Al₄AsSb₃ (I4̄2m); HSE; unit cell volume: 441.6 Å³; number of formula units Z: 2